DFT results

formula; symmetry; method; electron polaron coupling constant α; Eb (electron polaron) [meV]; polaron mass for electrons [m0]; Fröhlich α (holes); hole-polaron binding energy Eb [meV]; polaron mass for holes [m0]
BaCaSe2; R-3m, No. 166; r2SCAN+rVV10 and r2SCAN; 1.71; 46; 0.58; 1.91; 52; 0.79